DFT results

## PtSbAs (P213), temperature: 900, bands: hse06, carriers: holes, doping: 19
AMSET without the carriers' screening of phonons (r2SCAN's bands fitted to HSE06's, with spin-orbit coupling) results
polar optical phonon scattering rate of holes in the pure crystal at 900 K: 21.0 per ps
Seebeck coefficient calculated with AMSET at 900 K and a hole concentration of 10¹⁹ cm⁻³: 221 μV/K